Crystal	Symmetry	Method	Net magnetic moment [μB per atom]
beryllium phosphorus nitride	R3̄, no. 148	r²SCAN+rVV10	0.00
Ru1 Se5 Y6	C2/m, no. 12	r2SCAN	0.00